First-principles data

Compound, Symmetry, Case, Functional, Remark, Result, experimental value
CeMoO4Cl, P21/c, -, r²SCAN+U, -, average Bader volume per Ce atom 17.7 Å3; average Bader volume per Mo atom 9.8 Å3; average Bader volume per O atom 14.0 Å3; average Bader volume per Cl atom 27.3 Å3, -
enargite Cu3AsS4, -, at 300 K, r2SCAN, -, a-axis lattice thermal conductivity 4.6 W m⁻¹ K⁻¹; lattice thermal conductivity along [010] 4.3 W m⁻¹ K⁻¹; lattice thermal conductivity along [001] 5.2 W m⁻¹ K⁻¹, thermal conductivity = 3.02 W/(m K) (enargite)
Pd9AgBi2, P4/mmm, -, r2SCAN, "metallic, and in good metals electrons carry most of the heat", B/G ratio 3.75; v_l 4.02 km s⁻¹; v_t 1.78 km s⁻¹; Debye-averaged speed of sound 2.01 km s⁻¹; Debye temperature (Θ_D) 235 K; minimum phonon thermal conductivity 0.65 W m⁻¹ K⁻¹, -
Ca2Ni3B6, Cmmm, -, r2SCAN, -, first-neighbor distance r(B–B) 1.72 Å; minimum nickel–boron bond distance d_min 2.13 Å; minimum calcium–boron bond distance d_min 2.73 Å, -